Calculations on AgAuIn [I4mm] with r²SCAN yield a real part of the relative permittivity at 633 nm of -17 and an ε2 at 633 nm of 10.
Calculations on lithium monophosphide [P212121] with r²SCAN yield an electron effective mass of 0.72 m₀.